Calculated properties

tetragonal YNiIrGe$_2$ (space group P4/nmm) | r2SCAN | R at λ = 450 nm 46 % | R at λ = 550 nm 50 % | R at λ = 633 nm 47 % | R at λ = 650 nm 48 %
hexagonal Sc$_3$Mg$_3$IrGe$_2$ (space group P$\bar{6}$2m) | r2SCAN | R at λ = 450 nm 52 % | R at λ = 550 nm 43 % | R at λ = 633 nm 43 % | R at λ = 650 nm 47 %
Y2In3Si2 (space group C2/m) | r2SCAN | R at λ = 450 nm 60 % | R at λ = 550 nm 61 % | R at λ = 633 nm 61 % | R at λ = 650 nm 61 %
HfNbN2 (space group Pbcm) | r2SCAN | R at λ = 450 nm 39 % | R at λ = 550 nm 38 % | R at λ = 633 nm 34 % | R at λ = 650 nm 34 %
orthorhombic Ca$_2$Ag$_5$Zn$_5$ (space group Pmmm) | r2SCAN | R at λ = 450 nm 66 % | R at λ = 550 nm 76 % | R at λ = 633 nm 79 % | R at λ = 650 nm 80 %
tetragonal SrCu$_2$GeSi (space group I4mm) | r2SCAN | R at λ = 450 nm 40 % | R at λ = 550 nm 39 % | R at λ = 633 nm 35 % | R at λ = 650 nm 37 %
tetragonal La$_4$Mg (space group I4/m) | r2SCAN | R at λ = 450 nm 69 % | R at λ = 550 nm 73 % | R at λ = 633 nm 74 % | R at λ = 650 nm 74 %
tetragonal ZrVSi (space group I4/mmm) | r2SCAN | R at λ = 450 nm 52 % | R at λ = 550 nm 54 % | R at λ = 633 nm 55 % | R at λ = 650 nm 55 %
monoclinic Mg$_2$Ag$_3$Ga (space group P2/m) | r2SCAN | R at λ = 450 nm 75 % | R at λ = 550 nm 71 % | R at λ = 633 nm 70 % | R at λ = 650 nm 70 %
Hf4RuIr3 (space group I4/mmm) | r2SCAN | R at λ = 450 nm 43 % | R at λ = 550 nm 46 % | R at λ = 633 nm 51 % | R at λ = 650 nm 52 %
orthorhombic La$_2$Zn$_5$Pb (space group Cmcm) | r2SCAN | R at λ = 450 nm 55 % | R at λ = 550 nm 55 % | R at λ = 633 nm 55 % | R at λ = 650 nm 55 %
rhombohedral Y$_3$Rh$_8$Bi (space group R3m) | r2SCAN | R at λ = 450 nm 55 % | R at λ = 550 nm 62 % | R at λ = 633 nm 65 % | R at λ = 650 nm 66 %
hexagonal Y$_2$Ir$_3$Si (space group P6$_3$/mmc) | r2SCAN | R at λ = 450 nm 53 % | R at λ = 550 nm 48 % | R at λ = 633 nm 49 % | R at λ = 650 nm 50 %
hexagonal Zr$_3$RhPd$_2$Al$_3$ (space group P$\bar{6}$2m) | r2SCAN | R at λ = 450 nm 50 % | R at λ = 550 nm 54 % | R at λ = 633 nm 58 % | R at λ = 650 nm 59 %
Mg2Ir5GeB2 (space group P4/mbm) | r2SCAN | R at λ = 450 nm 48 % | R at λ = 550 nm 44 % | R at λ = 633 nm 44 % | R at λ = 650 nm 43 %
orthorhombic Hf$_2$CuZn (space group Amm2) | r2SCAN | R at λ = 450 nm 42 % | R at λ = 550 nm 47 % | R at λ = 633 nm 54 % | R at λ = 650 nm 54 %
tetragonal Ti$_2$Mo$_2$Rh (space group I4/mmm) | r2SCAN | R at λ = 450 nm 58 % | R at λ = 550 nm 61 % | R at λ = 633 nm 61 % | R at λ = 650 nm 61 %
tetragonal Ba$_2$In$_4$Ga$_3$Ge (space group P$\bar{4}$m2) | r2SCAN | R at λ = 450 nm 61 % | R at λ = 550 nm 58 % | R at λ = 633 nm 59 % | R at λ = 650 nm 58 %
Au8Al2Bi (space group C2/m) | r2SCAN | R at λ = 450 nm 71 % | R at λ = 550 nm 72 % | R at λ = 633 nm 74 % | R at λ = 650 nm 74 %
monoclinic Y$_4$Mg$_3$Cu$_2$ (space group C2/m) | r2SCAN | R at λ = 450 nm 47 % | R at λ = 550 nm 53 % | R at λ = 633 nm 56 % | R at λ = 650 nm 57 %
monoclinic Pd$_8$Sb$_2$As (space group C2/m) | r2SCAN | R at λ = 450 nm 45 % | R at λ = 550 nm 51 % | R at λ = 633 nm 56 % | R at λ = 650 nm 57 %
MgVRh (space group I4/mmm) | r2SCAN | R at λ = 450 nm 61 % | R at λ = 550 nm 60 % | R at λ = 633 nm 63 % | R at λ = 650 nm 63 %
tetragonal ScRu$_4$B$_4$ (space group I4$_1$/acd) | r2SCAN | R at λ = 450 nm 54 % | R at λ = 550 nm 56 % | R at λ = 633 nm 57 % | R at λ = 650 nm 57 %
monoclinic Ti$_4$C$_2$O (space group C2/m) | r2SCAN | R at λ = 450 nm 40 % | R at λ = 550 nm 46 % | R at λ = 633 nm 53 % | R at λ = 650 nm 53 %
monoclinic La$_3$SbPO (space group P2$_1$/m) | r²SCAN+rVV10 | R at λ = 450 nm 30 % | R at λ = 550 nm 29 % | R at λ = 633 nm 28 % | R at λ = 650 nm 28 %
tetragonal Sc$_5$CSe$_4$ (space group I4/mmm) | r2SCAN | R at λ = 450 nm 23 % | R at λ = 550 nm 24 % | R at λ = 633 nm 20 % | R at λ = 650 nm 19 %
perovskite CaPdH$_3$ (space group Pm$\bar{3}$m) | r2SCAN | R at λ = 450 nm 22 % | R at λ = 550 nm 24 % | R at λ = 633 nm 64 % | R at λ = 650 nm 75 %
tetragonal Pd$_7$CuSb$_2$ (space group I4/mmm) | r2SCAN | R at λ = 450 nm 53 % | R at λ = 550 nm 58 % | R at λ = 633 nm 59 % | R at λ = 650 nm 59 %
tetragonal YPd$_{15}$Sb$_4$ (space group P4/mmm) | r2SCAN | R at λ = 450 nm 57 % | R at λ = 550 nm 61 % | R at λ = 633 nm 63 % | R at λ = 650 nm 63 %
Y4MgCu5 (space group P4/mmm) | r2SCAN | R at λ = 450 nm 41 % | R at λ = 550 nm 50 % | R at λ = 633 nm 57 % | R at λ = 650 nm 58 %
Rh2MnIn (space group P4/mmm) | r2SCAN | R at λ = 450 nm 46 % | R at λ = 550 nm 48 % | R at λ = 633 nm 50 % | R at λ = 650 nm 51 %
monoclinic Sc$_6$SbS$_5$ (space group C2/m) | r2SCAN | R at λ = 450 nm 27 % | R at λ = 550 nm 20 % | R at λ = 633 nm 37 % | R at λ = 650 nm 41 %